r2SCAN meta-GGA gives SrTi2O5 in C2 (at 300 K) a frequency below which heat is carried in 100 nm grains (50%) of 122 cm-1 and a frequency below which heat is carried in 100 nm grains (90%) of 454 cm-1.
r2SCAN + spin-orbit coupling gives holes in TlYS$_2$ in #166 a Seebeck coefficient at 900 K (doping 1e+18 per cm³) of 525 μV/K, a Seebeck coefficient at 900 K (doping 1e+19 per cm³) of 330 μV/K and a Seebeck coefficient at 900 K (doping 1e+20 per cm³) of 153 μV/K.
HSE06 hybrid DFT gives K3AmSb2O6 in P-3m1 a calculated least direct gap of 3.02 eV.
BEEF-vdW gives TlBiS2 in R3m a lowest optical phonon at the zone centre (negative if imaginary) of 35.30 cm⁻¹.